DFT results

Within DFT-LDA, ScGa2Y3N6 [C2/m] is found to have a unit-cell volume of 284.3 Å³ and a number of atoms in the cell of 24.

ZrTaNb$_{2}$N$_{4}$ [P3m1, No. 156] was studied in DFT (PBEsol), where its unit cell volume (Z = 1) equals 85.78 Å³.

Within SevenNet-l3i5 (machine-learned potential), Ag$_{3}$Al [Pmmn, No. 59] is found to have a unit cell volume (8 atoms) of 138.1 Å³ and a volume per atom of 17.27 Å³.

Ba$_{3}$Cu$_{4}$As$_{4}$ [C2/m, No. 12] was studied in r2SCAN meta-GGA, where its unit cell volume equals 530.6 Å³ and its number of atoms in the cell equals 22.

Within r2SCAN meta-GGA, BaLa2Al2TiO9 [P3c1] is found to have a unit cell volume of 346.2 Å³ and a number of formula units Z of 2.

C$_{5}$Sn$_{3}$ [R3m, No. 160] was studied in SevenNet-l3i5 (machine-learned potential), where its unit-cell volume (hexagonal axes, Z = 3) equals 331.7 Å³.

Mn$_{6}$B$_{5}$C [Amm2, No. 38] was studied in r2SCAN meta-GGA, where its volume of the conventional unit cell equals 200.2 Å³, its number of formula units Z equals 2 and its volume per atom equals 8.340 Å³.

Within r2SCAN meta-GGA, PtCo$_{4}$Al$_{5}$ [P4/m, No. 83] (remark: doubtful) is found to have a conventional cell volume of 119.8 Å³ and a number of atoms in the cell of 10.